Calculated properties

With HSEsol, we obtain for Cu2Ga2ScY in P-3m1 a cell volume V of 105.1 Å³, a number of formula units Z of 1 and a volume per atom of 17.52 Å³.

Calculations on Au6SeS3 in P1 with r2SCAN+D4 yield a unit-cell volume of 495.0 Å³, a number of atoms in the cell of 20 and a volume per atom of 24.75 Å³.

With r2SCAN, we obtain for K2NiO2 in Ibam a conventional cell volume of 334.2 Å³ and a number of atoms in the cell of 20.

Calculations on VNbMoP3 in R3 with r2SCAN+D3(BJ)-ATM yield a unit cell volume (hexagonal axes) of 260.3 Å³ and a number of atoms in the cell of 18.

With r2SCAN, we obtain for L12 Pd3Ti in Pm-3m a unit-cell volume of 59.00 Å³ and a number of formula units Z of 1.

With SevenNet-0 (machine-learned potential), we obtain for CHf2Si in R-3m a unit cell volume (hexagonal axes) of 189.3 Å³ and a number of atoms in the cell of 12.

Calculations on Ag2AlLa8 in C2/m with r2SCAN yield a cell volume V of 703.8 Å³ and a number of formula units Z of 2.

Calculations on Al6CuIr2Pt3 in Cmmm with vdW-DF-C09 yield a unit cell volume of 335.9 Å³ and a number of formula units Z of 2.

With PBE+D3(BJ), we obtain for Cl4MgZn in P2/m a unit cell volume (6 atoms) of 129.5 Å³ and a volume per atom of 21.59 Å³.

Calculations on Cr3O5Rb in C2/m with r2SCAN yield a cell volume of 418.7 Å³, a number of atoms in the cell of 36 and a volume per atom of 11.63 Å³.

Calculations on Cd2Te3Zn in Imm2 with PBEsol yield a cell volume V of 383.2 Å³ and a number of formula units Z of 2.

With PBE, we obtain for Al3BP4 in Cm a cell volume (Z = 2) of 295.9 Å³.

Calculations on Mn2BiBr in P3m1 with PET-OMat-S (machine-learned potential) (remark: doubtful: it relaxed to a cell whose proportions differ from the given one's by over 8%) yield a unit cell volume (Z = 1) of 99.09 Å³.

Calculations on Cr3N2H in R-3m with PBE yield a unit cell volume (hexagonal axes) of 138.6 Å³, a number of atoms in the cell of 18 and a volume per atom of 7.700 Å³.

With PBE+D3, we obtain for α-CsI3Sn a volume of the unit cell of 241.8 Å³, a number of atoms in the cell of 5 and a volume per atom of 48.35 Å³.

With PBEsol, we obtain for C2HfZr in P4/nmm a unit cell volume of 99.79 Å³, a number of formula units Z of 2 and a volume per atom of 12.47 Å³.

Calculations on Ag3As2Na3 in R-3m with PBEsol yield a unit cell volume (hexagonal axes, 24 atoms) of 543.6 Å³.

Calculations on GdO3Y in P3m1 with MACE-MPA-0+D3(BJ) (machine-learned potential) yield a conventional cell volume of 69.10 Å³ and a number of atoms in the cell of 5.

Calculations on I7LiO18 in P3 with r2SCAN+rVV10 yield a unit-cell volume (26 atoms) of 394.4 Å³.

With r2SCAN, we obtain for Ho2Ir2Si in Immm a conventional cell volume of 193.3 Å³ and a number of formula units Z of 2.

With SCAN, we obtain for calcite-type BO3Sc in R-3c a unit cell volume (hexagonal axes) of 300.2 Å³ and a number of formula units Z of 6.

Calculations on scheelite-type O4PbW with LDA yield a unit-cell volume of 339.7 Å³, a number of formula units Z of 4 and a volume per atom of 14.15 Å³.

With PBE, we obtain for AlBiGaSb in Cm a cell volume V (Z = 2) of 253.7 Å³.

With PBEsol, we obtain for HfN8Si5 in I-4 a conventional cell volume of 295.6 Å³ and a number of atoms in the cell of 28.